Simulation summary

1. CsAgNiF5 [Imma, no. 74]: r²SCAN+U cell volume V (Z = 4) 535.7 Å³, volume per atom 16.74 Å³
2. AgAlTe2 [R-3m, no. 166]: r²SCAN+D3(BJ)-ATM cell volume V (hexagonal axes) 353.9 Å³, number of formula units Z 3
3. TiSnS4 [Cm, no. 8]: r²SCAN+D3(BJ) cell volume V (24 atoms) 513.3 Å³, volume per atom 21.39 Å³
4. K5CuO2Te [P4/mmm, no. 123]: SevenNet-0 (machine-learned potential) cell volume V (9 atoms) 267.5 Å³
5. Mg10N [P-3m1, no. 164]: DFT (r2SCAN) cell volume V (Z = 1) 226.2 Å³
6. Ca4Cl3FAt4 [I-42m, no. 121]: rVV10 cell volume V (Z = 2) 725.6 Å³
7. Ni7Mn8O24 [P3, no. 143]: hybrid DFT (HSE06) cell volume V (Z = 1) 359.2 Å³
8. B8As7P [P3m1, no. 156]: DFT-PBEsol cell volume V 213.4 Å³, number of atoms in the cell 16, volume per atom 13.34 Å³
9. TlMnTe2 [P-3m1, no. 164]: DFT (r2SCAN) cell volume V (4 atoms) 117.7 Å³
10. AgZnGaS3 [Cm, no. 8]: HSE06+D3 cell volume V (12 atoms) 243.7 Å³, volume per atom 20.31 Å³
11. RbCdBr3 [P63mc]: PET-OMAD-S+D3(BJ) (machine-learned potential) cell volume V 304.1 Å³, number of atoms in the cell 10, volume per atom 30.41 Å³
12. Cd4MnTe5 [I-4, no. 82]: r²SCAN+rVV10 cell volume V (Z = 2) 677.2 Å³
13. Ta3NbN4 [C2, no. 5]: SevenNet-0 (machine-learned potential) cell volume V (16 atoms) 176.0 Å³
14. D019 MoCo3: MACE-MPA-0 (machine-learned potential) cell volume V 92.59 Å³, number of formula units Z 2, volume per atom 11.57 Å³
15. Ga2AlBAs4 [P3m1, no. 156]: PET-OMAD-S (machine-learned potential) cell volume V 163.4 Å³, number of formula units Z 1
16. MgZnO2 [Pm, no. 6]: SevenNet-0 (machine-learned potential) cell volume V 197.1 Å³, number of formula units Z 4
17. PtNiCuAl3 [P4mm, no. 99]: r²SCAN-L cell volume V 78.79 Å³, number of formula units Z 1, volume per atom 13.13 Å³
18. InSiCN [P3m1, no. 156]: WC cell volume V 50.17 Å³, number of formula units Z 1
19. rock-salt TiO: DFT (r2SCAN) cell volume V (8 atoms) 79.12 Å³
20. Ti3Ta2C4 [C2/m, no. 12]: DFT-PBEsol cell volume V 205.4 Å³, number of formula units Z 2
21. TlIn2Ga3I6 [C2/m]: r²SCAN+rVV10 cell volume V 901.4 Å³, number of formula units Z 2
22. SnGe3 [Pmn21, no. 31]: vdW-DF3-opt2 cell volume V 208.8 Å³, number of formula units Z 2, volume per atom 26.10 Å³
23. Sr2LuSbO6 [C2/m, no. 12]: MACE-MPA-0 (machine-learned potential) cell volume V (20 atoms) 280.6 Å³
24. CrFe3 [P-6m2, no. 187]: BLYP cell volume V (Z = 1) 43.83 Å³